First-principles data

crystal	space group	system	functional	result
tetragonal double perovskite Sr2GaSbO6	-	-	r²SCAN	upper limit of the phonon spectrum 786 cm^-1; mean phonon frequency 320 cm^-1; Debye temperature θD from the average phonon frequency 614 K; largest frequency gap in the phonon band structure 56 cm^-1; vibrational zero-point energy 59.5 meV/atom; constant-volume specific heat capacity at 298 K 0.432 J/g·K
Y3NiAlS7	P63	at 600 K	r²SCAN	lattice thermal conductivity along the a axis within a single 100 nm grain 0.84 W m⁻¹ K⁻¹; phonon thermal conductivity in the b direction inside one 100 nm grain 0.84 W m⁻¹ K⁻¹; phonon thermal conductivity in the c direction inside one 100 nm grain 1.3 W m⁻¹ K⁻¹